Computed values

formula & space group & theory & remark & result \\
\hline
Ge2Ta2O7 & Cmc2_1, orthorhombic & DFT-r2SCAN & signs depend on the cell's orientation & second-order NLO tensor element d33 -5.29 pm/V; second-order NLO tensor element d31 -2.24 pm/V; second-order NLO tensor element d32 -2.21 pm/V \\
CsAlH2 & Cmcm, orthorhombic & r2SCAN shifted to the HSE06 gap & - & computed absorption onset relative to the band gap 0.00 eV; absorption threshold for vertical transitions at α = 10 μm⁻¹ 1.59 eV; ideal PCE at 0.5 μm absorber thickness (direct transitions only) 33.1 % \\
(10-14) ZrTiN2 surface & R-3m, rhombohedral & DFT-r2SCAN & - & work function φ 3.38 eV \\
Ti4VN4 & I4/m, tetragonal & DFT-r2SCAN & - & maximum local magnetic moment 1.22 μ_B; magnetization 0.17 T; modulus of the electron spin polarization P(EF) 36 %; FM stabilisation energy against the most favourable competing order 31 meV per magnetic atom \\